tetragonal LaNbO4, interstitial Nb / HSE06 / (2+/+) charge transition level above the VBM: 3.49 eV / (2+/+) charge transition level below the CBM: 2.29 eV / (+/0) charge transition level above the VBM: 4.41 eV / donor ionization energy (+/0): 1.36 eV / acceptor ionization energy (0/-): 4.67 eV / (0/-) charge transition level below the CBM: 1.10 eV
Bi3InTe6 (R3m), Bi vacancy, site 3a at 0 0 0.1 / r2SCAN+rVV10 with HSE06 band edges (remark: further charges may be stable) / (+/3-) charge transition level above the VBM: 0.26 eV / (+/3-) charge transition level below the CBM: 0.23 eV
zinc-blende CdTe (F-43m), Cl on Te's site next to interstitial H / r²SCAN / (2+/0) charge transition level above the VBM: 0.28 eV
AsCa8I4P3 (R-3m), vacant I site, 9d site (0.5, 0, 0.5) / HSE06 / (+/0) charge transition level above the VBM: 1.45 eV / donor ionization energy (+/0): 0.82 eV
O2Ti-II, Al substitutional on Ti / r2SCAN with HSE06 band edges / acceptor ionization energy (0/-): 0.69 eV / (0/-) charge transition level below the CBM: 3.50 eV
SI2O6 (C2/c), interstitial Cu / HSE06 (remark: further charges may be stable) / (2+/+) charge transition level above the VBM: 1.74 eV / (2+/+) charge transition level below the CBM: 1.34 eV
alpha-La2O6W, Ni substitutional on W, 4b position, fractional coordinates 0.17, 0.73, 0.99 / r2SCAN with HSE06 band edges (remark: further charges may be stable) / (2-/3-) charge transition level above the VBM: 2.68 eV / (2-/3-) charge transition level below the CBM: 1.66 eV / (3-/4-) charge transition level above the VBM: 3.23 eV / (3-/4-) charge transition level below the CBM: 1.11 eV
O4ScTa (Pnc2), interstitial Ta / DD-RSH-CAM / (2+/+) charge transition level above the VBM: 4.97 eV / (2+/+) charge transition level below the CBM: 1.39 eV / (+/0) charge transition level above the VBM: 5.08 eV / donor ionization energy (+/0): 1.28 eV / acceptor ionization energy (0/-): 5.59 eV / (0/-) charge transition level below the CBM: 0.77 eV
Ti2O(PO4)2 (P-1), interstitial H / r2SCAN with HSE06 band edges / (+/0) charge transition level above the VBM: 3.49 eV / donor ionization energy (+/0): 1.31 eV
polar orthorhombic HfO2 (Pca2_1), F substitutional on O next to a Mg substitutional on Hf / r²SCAN (remark: the host may rearrange around F_O–Mg_Hf(+1)) / (+/-) charge transition level above the VBM: 0.16 eV
Sr2In2O5 (C2/m), Cl on O's site, site 2a at 0 0 0 / r2SCAN with HSE06 band edges (remark: further charges may be stable) / (+/0) charge transition level above the VBM: 3.01 eV / donor ionization energy (+/0): 0.02 eV
3R-S2W, Nb substitutional on W / r2SCAN+rVV10 with HSE06 band edges / acceptor ionization energy (0/-): 0.09 eV / (0/-) charge transition level below the CBM: 1.51 eV